DFT results

compound  space group  functional  calculated bandgap E$_{g}$ for a single spin orientation [eV]
Ce3IBr7  P3m1  HSE  4.82
VMo$_{2}$O$_{6}$  P4$_{2}$/mnm, No. 136  HSE  4.04